According to evGW0, orthorhombic zinc silicon nitride (on the r2SCAN structure) has a computed electronic band gap of 5.5 eV. At the HSE06 level, Y<sub>2</sub>CrZnAs<sub>2</sub>O<sub>2</sub> (space group No. 115) shows a computed electronic band gap of 0.0 eV. According to r2SCAN+SOC, HfV<sub>3</sub>C<sub>3</sub>Si (space group No. 160) (on the lattice of HfTa3C3Si) has a computed electronic band gap of 0.0 eV. At the r²SCAN level, SrZn<sub>2</sub>GaGe (space group No. 107) shows a computed electronic band gap of 0.0 eV.